First-principles data

With DFT (r2SCAN), we obtain for CdBa2B6O12 [R-3] a distance to the next valence band of 0.08 eV.
With r²SCAN+rVV10, we obtain for KRbTe [Pnma] a distance to the next valence band of 0.00 eV.
Calculations on NiHgF6 [R-3] with r²SCAN+U yield a distance to the next valence band of 0.00 eV.
With r²SCAN+rVV10, we obtain for Ra2ThS4 [Pbam] a distance to the next valence band of 0.00 eV.
Calculations on monoclinic wolframite NbScO4 with DFT (r2SCAN) yield a distance to the next valence band of 0.00 eV.
Calculations on Fr2LaInBr6 [Fm-3m] with r²SCAN+rVV10 yield a distance to the next valence band of 2.07 eV.
With r²SCAN+rVV10, we obtain for C11H11FN2O [P21] a distance to the next valence band of 0.00 eV.
Calculations on B-Nb2O5 with DFT (r2SCAN) yield a distance to the next valence band of 0.16 eV.
With DFT (r2SCAN), we obtain for PtAg2Cl2F4 [C2/m] a distance to the next valence band of 0.18 eV.
With r²SCAN+rVV10, we obtain for Pb3Se2S [Immm] a distance to the next valence band of 0.74 eV.
Calculations on Rb4K3LiBr8 [R-3m] with r²SCAN+rVV10 yield a distance to the next valence band of 0.00 eV.
With DFT (r2SCAN), we obtain for SrZr(BO3)2 [R-3] a distance to the next valence band of 0.24 eV.
Calculations on CdSb2H4F16 [P-1] with r²SCAN+rVV10 yield a distance to the next valence band of 0.00 eV.
With DFT (r2SCAN), we obtain for NbIrCuGa [F-43m] a distance to the next valence band of 0.00 eV.
Calculations on AlAcSr2O5 [I4/mcm] with DFT (r2SCAN) yield a distance to the next valence band of 0.00 eV.
Calculations on Ga2Te2Se [Cc] with r²SCAN+rVV10 yield a distance to the next valence band of 0.38 eV.
Calculations on BaH2Te2O8 [P21/c] with DFT (r2SCAN) yield a distance to the next valence band of 0.00 eV.
With DFT (r2SCAN), we obtain for SrAg2SiSe2S2 [C2] a distance to the next valence band of 1.62 eV.
With DFT (r2SCAN), we obtain for LiBiGe2O6 [C2/c] a distance to the next valence band of 0.08 eV.
With DFT (r2SCAN), we obtain for Ge2ON2 [Cc] a distance to the next valence band of 0.29 eV.
With r²SCAN+rVV10, we obtain for HfGa2Br4Cl2 [C2/m] a distance to the next valence band of 0.33 eV.
With DFT (r2SCAN), we obtain for Co2VNbSi2 [Pm] a distance to the next valence band of 0.00 eV.
Calculations on AgLiPo [F-43m] with r²SCAN+rVV10 yield a distance to the next valence band of 0.00 eV.
Calculations on Au3AgRb2I8 [C2/c] with r²SCAN+rVV10 yield a distance to the next valence band of 0.05 eV.